Calculated properties

Q: What does r²SCAN+U give for RaNpO3 in Imma?
A: The average Ra Bader charge is 1.61 e, the average Np Bader charge is 2.46 e and the average O Bader charge is -1.36 e.